[r2SCAN and HSE06] Al3CrS6 (R3) (remark: signs depend on the cell's orientation): d11 coefficient = -0.4 pC/N, d14 coefficient = -0.9 pC/N, d15 coefficient = 2.6 pC/N, d22 coefficient = -0.1 pC/N, d31 coefficient = 0.3 pC/N, d33 coefficient = -0.9 pC/N
[r2SCAN and HSE06] BaBiRuO6 (P312) (remark: signs depend on the cell's orientation): d14 coefficient = 6.0 pC/N, d22 coefficient = 5.6 pC/N
[DFT-r2SCAN] PtSi3P2 (P1) (remark: signs depend on the cell's orientation): d21 coefficient = 0.7 pC/N, d22 coefficient = -1.4 pC/N, d23 coefficient = 0.5 pC/N, d24 coefficient = 0.3 pC/N, d25 coefficient = -0.3 pC/N, d26 coefficient = 0.9 pC/N
[DFT-r2SCAN] YAl7N8 (Cm) (remark: signs depend on the cell's orientation): d31 coefficient = -0.5 pC/N, d32 coefficient = 1.5 pC/N, d33 coefficient = -0.7 pC/N, d35 coefficient = -4.2 pC/N
[r2SCAN+rVV10 and r2SCAN] Al2SeS2 (I41md) (remark: signs depend on the cell's orientation): d15 coefficient = -5.1 pC/N, d31 coefficient = -2.2 pC/N, d33 coefficient = 2.7 pC/N
[DFT-r2SCAN] SrAg2SiSe2S2 (C2) (remark: signs depend on the cell's orientation): d34 coefficient = -16.5 pC/N, d36 coefficient = 14.2 pC/N
[r2SCAN+rVV10 and r2SCAN] BaAg2SiSe3S (P1) (remark: signs depend on the cell's orientation): d11 coefficient = 3.8 pC/N, d12 coefficient = -2.9 pC/N, d13 coefficient = 0.5 pC/N, d14 coefficient = 3.2 pC/N, d15 coefficient = -0.7 pC/N, d16 coefficient = -3.8 pC/N
[DFT-r2SCAN] BaMo2TeO9 (P21) (remark: signs depend on the cell's orientation): d14 coefficient = 18.9 pC/N, d16 coefficient = 39.9 pC/N, d21 coefficient = -0.2 pC/N, d22 coefficient = 10.1 pC/N, d23 coefficient = -0.8 pC/N, d25 coefficient = 1.2 pC/N
[r2SCAN+rVV10 and HSE06] Gd(NO3)(OH)2 (P21) (remark: signs depend on the cell's orientation): d14 coefficient = 0.7 pC/N, d16 coefficient = 0.1 pC/N, d21 coefficient = -0.3 pC/N, d22 coefficient = 1.7 pC/N, d23 coefficient = 1.9 pC/N, d25 coefficient = -3.4 pC/N
[DFT-r2SCAN] Bi2Cu2O2TeS (P4mm) (remark: signs depend on the cell's orientation): d15 coefficient = 34.6 pC/N, d31 coefficient = 0.1 pC/N, d33 coefficient = 14.7 pC/N
[DFT-r2SCAN] ordered Ba0.5Sr1.5Ge (Pmc2_1) (remark: signs depend on the cell's orientation): d15 coefficient = 12.8 pC/N, d24 coefficient = -4.2 pC/N, d31 coefficient = 2.1 pC/N, d32 coefficient = -7.9 pC/N, d33 coefficient = 8.1 pC/N
[r2SCAN+U and HSE06] MgFeV(P2O7)2 (P1) (remark: signs depend on the cell's orientation): d21 coefficient = -0.2 pC/N, d22 coefficient = -2.0 pC/N, d23 coefficient = -2.4 pC/N, d24 coefficient = 0.6 pC/N, d25 coefficient = 0.6 pC/N, d26 coefficient = -3.5 pC/N
[r2SCAN+U and HSE06] MgV5O12 (P1) (remark: signs depend on the cell's orientation): d31 coefficient = 1.5 pC/N, d32 coefficient = -0.6 pC/N, d33 coefficient = 0.4 pC/N, d34 coefficient = -2.0 pC/N, d35 coefficient = -0.1 pC/N, d36 coefficient = -0.4 pC/N
[r2SCAN+rVV10 and r2SCAN] bismuth telluride chloride (P6_3mc) (remark: signs depend on the cell's orientation): d15 coefficient = 14.4 pC/N, d31 coefficient = 2.7 pC/N, d33 coefficient = 8.2 pC/N
[r2SCAN+U and HSE06] Ba3Co3(TeO6)(PO4)2 (P321) (remark: signs depend on the cell's orientation): d11 coefficient = -8.9 pC/N, d14 coefficient = 4.7 pC/N
[r2SCAN and HSE06] Cs4Cu3F10 (C2) (remark: signs depend on the cell's orientation): d34 coefficient = -0.9 pC/N, d36 coefficient = 4.7 pC/N
[DFT-r2SCAN] BeGeAsP (I212121) (remark: signs depend on the cell's orientation): d14 coefficient = 1.8 pC/N, d25 coefficient = 1.9 pC/N, d36 coefficient = 1.7 pC/N
[DFT-r2SCAN] LaVN3 (P1) (remark: signs depend on the cell's orientation): d21 coefficient = -2.9 pC/N, d22 coefficient = 17.6 pC/N, d23 coefficient = 0.9 pC/N, d24 coefficient = -24.2 pC/N, d25 coefficient = -4.8 pC/N, d26 coefficient = -9.1 pC/N